Calculated properties

When reidite (ZrSiO4) (I41/a) is calculated with r2SCAN, the Fröhlich coupling α of the holes is 3.64, the binding of the holes' large polaron is 319.8 meV, the electronic permittivity behind the polarons is 4.23, the static permittivity behind the polarons is 14.9 and the mean energy of the longitudinal polar phonons is 84 meV.